Calculated properties

Task: estimate the PET-OMat-S (machine-learned potential) result for Co<sub>4</sub>NiNb in F-43m.
Answer: cell volume per atom 12.0 A^3/atom

Experimentally, GaInZnO4 (phase not stated) has a band gap of 3.4 eV.
Task: estimate the DD-RSH-CAM with spin-orbit coupling result for GaInZnO<sub>4</sub> in R3m.
Answer: calculated bandgap energy 4.45 eV